DFT results

We ran LDA on tetragonal SiS2 (space group I-42d) and found that its unit-cell volume is 249.2 Å³ and its number of formula units Z is 4.